Simulation summary

1. ordered Cs0.5Na0.5InBr2 in No. 10: EV93 CBM effective mass 0.55 mₑ
2. TlCdSeCl in No. 156: r2SCAN+rVV10 CBM effective mass 0.24 mₑ
3. ordered VSeBr0.75Cl0.25 in No. 8: r2SCAN+D3(BJ) (remark: doubtful) CBM effective mass 2.10 mₑ
4. TlGaAl2Cl8 in P-3m1: r2SCAN+rVV10 CBM effective mass 0.89 mₑ
5. ordered Cd0.6Zn0.4Se0.8Te0.2 in No. 44: PBEsol (remark: doubtful: the gap is so narrow that the bands may be inverted) CBM effective mass 0.06 mₑ
6. Na2CeAg2S4 in C2/m: r2SCAN CBM effective mass 34.00 mₑ
7. K4ScNp3O12 in No. 229: r2SCAN CBM effective mass 3.20 mₑ
8. C12H15ClN2O2S in No. 2: r2SCAN+rVV10 CBM effective mass 7.30 mₑ
9. gaspéite (nickelous carbonate): r2SCAN+U CBM effective mass 5.50 mₑ
10. NaGe2VO6 in No. 15: r2SCAN+U CBM effective mass 16.00 mₑ
11. SrPbO2 in No. 164: MGGAC CBM effective mass 0.46 mₑ
12. Pu2BrCl8 in P-1: r2SCAN+rVV10 CBM effective mass 15.00 mₑ